{"compound": "MgPd5P4", "space_group": "#13", "method": "r2SCAN+rVV10", "conventional cell volume [Å³]": 1296, "number of atoms in the cell": 80}
{"compound": "Hf2Ge2SeS", "space_group": "#99", "method": "DFT-PBEsol", "unit cell volume [Å³]": 105.5, "number of formula units Z": 1}
{"compound": "Ba2La2O5", "space_group": "#12", "method": "DFT-r2SCAN", "conventional cell volume [Å³]": 353.9, "number of atoms in the cell": 18}
{"compound": "Mn3FePd4", "space_group": "P2/m", "method": "PET-OMat-S (machine-learned potential)", "volume of the unit cell [Å³]": 118.0, "number of formula units Z": 1}